triclinic C₁₄H₁₆N₄O₄Sn (P-1); r²SCAN+rVV10; computed lowest direct bandgap including spin-orbit interaction: 2.80 eV
tetragonal Ti₂Mn₂Ir₂GeSi (P-4m2); r²SCAN; computed lowest direct bandgap including spin-orbit interaction: 0.49 eV